First-principles data

Crystal	Symmetry	System	Theory	Remark	Result
Sc2CrGaC	P4/mmm	-	r2SCAN meta-GGA	-	electric field gradient Vzz at Sc -9.87 ×10²¹ V/m²; asymmetry parameter of the electric field gradient at Sc 0.14; unsigned quadrupole coupling constant (QCC) of Sc 52.5 MHz; highest NQR transition frequency for Sc 11.2 MHz; electric field gradient Vzz at Cr -14.5 ×10²¹ V/m²; asymmetry parameter of the electric field gradient at Cr 0.00
α-quartz germanium oxide	-	P-for-Ge substitution	HSE06 hybrid DFT	shallow levels aren't counted	maximum stable charge 1 e
KGeNbO5	C2/c	-	r2SCAN meta-GGA	-	mean Bader basin volume V_Bader of K 17.3 Å^3; mean Bader basin volume V_Bader of Ge 8.1 Å^3; mean Bader basin volume V_Bader of Nb 9.0 Å^3; mean Bader basin volume V_Bader of O 15.2 Å^3
V4Rh	C2/m	-	r2SCAN meta-GGA	-	compression modulus 221 GPa
C14H14Cl2N4Zn	P21	-	r2SCAN+rVV10	-	E_f -0.12 eV/atom
platinum manganese	P4/mmm	-	r2SCAN+D3	in its own antiferromagnetic order	net spin moment 0.00 μB/atom
LaGeSbO6	P312	-	r2SCAN+U, at the ground state's structure	-	estimated EC − E_5d(Ce³⁺) -0.24 eV
Na4Cu(P3O9)2·4H2O	P-1	-	r2SCAN meta-GGA	-	shortest H–O bond length 0.97 Å; shortest P–O bond length 1.48 Å; shortest Cu–O bond length 1.95 Å; shortest Na–O bond length 2.31 Å
EuCd2I6	R-3m	-	r2SCAN+rVV10	-	hull distance 20 meV atom⁻¹; crystal binding energy relative to isolated atoms 2.60 eV/atom; calculated density 5.52 g/cc; heat of formation with spin-orbit effects included -1.056 eV/atom
BaSO4(100) with an Au(111) overlayer	-	-	r2SCAN+rVV10	-	interfacial distance 2.05 Å
Ba2Cu(OH)6	P21/c	-	r2SCAN+U	-	average net Bader charge per Ba atom 1.64 e; average net Bader charge per Cu atom 1.18 e; average net Bader charge per O atom -1.30 e; average net Bader charge per H atom 0.56 e
calcium dioxide	C2/c	calculated at 300 K	r2SCAN meta-GGA	-	a-axis phonon thermal conductivity κph 11 W/m·K; lattice contribution to the b-axis thermal conductivity 11 W/m·K; lattice thermal conductivity along the c axis 10 W/m·K
BaZn2	C2/c	-	r2SCAN meta-GGA	-	Re(ε) at 633 nm -0.56; ε2 at 633 nm 17
FeNi4Al5	P4/mmm	-	r2SCAN meta-GGA	-	compression modulus 160 GPa
TaV3Cu4	Pmm2	-	r2SCAN meta-GGA	-	calculated density 9.271 g/cc; mean distance to the closest neighbouring atom 2.556 Å; lattice parameter along the a axis 3.390 Å; b-axis length 5.594 Å; unit-cell parameter c 5.554 Å; mean distance d_avg of the 14 nearest atoms from the Cu site 2.751 Å
Y4GaGeTe2	P2/m	-	r2SCAN+rVV10	-	interband imaginary permittivity ε″ at 3 eV 9.2; interband imaginary permittivity ε″ at 5 eV 9.3